* Ba2ZrSnO6 (Fm-3m): an independent-particle absorption spectrum (r²SCAN, shifted to G0W0's gap) birefringence (λ = 230 nm) 0.000, index of refraction at 230 nm 2.22, theoretical absorption onset relative to the band gap 0.45 eV
* MgTeCl6 (P-31m): an independent-particle absorption spectrum (r²SCAN+rVV10, shifted to G0W0's gap) birefringence (λ = 230 nm) 0.546, index of refraction at 230 nm 2.86, theoretical absorption onset relative to the band gap 0.05 eV
* MgZrBr4Cl2 (C2): an independent-particle absorption spectrum (r²SCAN+rVV10, shifted to G0W0's gap) birefringence (λ = 230 nm) 0.309, index of refraction at 230 nm 2.61, theoretical absorption onset relative to the band gap 0.07 eV
* As8O11 (P1): an independent-particle absorption spectrum (r²SCAN, shifted to G0W0's gap) birefringence (λ = 230 nm) 0.728, index of refraction at 230 nm 1.91, theoretical absorption onset relative to the band gap 0.20 eV